DFT results

Within HSE06, orthorhombic Na₂Mg₃(SO₄)₃(OH)₂·4H₂O (space group No. 36) is found to have a theoretical bandgap energy of 6.98 eV. Pd2NiSn4 (space group R-3m) (+4.5% uniaxial strain along [1-100], other dimensions held) was studied in HISS, where its theoretical bandgap energy equals 0.00 eV.